DFT results

hafnium silicate (P2_1, #4) | DFT (PBEsol) | unit-cell volume (Z = 2) 275.7 Å³
NaTl3 (Pm-3m, #221) | r2SCAN meta-GGA | unit cell volume 111.9 Å³ | number of formula units Z 1 | volume per atom 27.98 Å³
V3Se2 (I4/mmm, #139) | rVV10 | unit cell volume (Z = 2) 170.6 Å³
Cd3HgZn2Te6 (P3m1, #156) | DFT (PBEsol) | unit cell volume 384.7 Å³ | number of formula units Z 1
RePt9 (P-6m2) | GFN1-xTB (tight binding) (remark: doubtful: it relaxed to a cell whose proportions differ from the given one's by over 8%) | unit cell volume (10 atoms) 174.0 Å³ | volume per atom 17.40 Å³
Rb2HgTe (Fm-3m) | r2SCAN meta-GGA | volume of the conventional unit cell (Z = 4) 640.6 Å³
ordered CdSe0.5Te0.5 (R-3m, #166) | r2SCAN meta-GGA | conventional cell volume (hexagonal axes) 306.9 Å³ | number of atoms in the cell 12 | volume per atom 25.57 Å³
TaNbP2 (Pmm2, #25) | r2SCAN meta-GGA | unit cell volume 126.7 Å³ | number of formula units Z 2 | volume per atom 15.84 Å³